Simulation summary

crystal	space group	method	rigidity modulus [GPa]	E [GPa]
TiCo₆Ge₆	P6/mmm, no. 191	DFT (r2SCAN)	113	283